We ran DFT (r2SCAN) on Ti3Ni2Si (Fd-3m) and found that its net magnetisation is 2.0 μB per formula unit.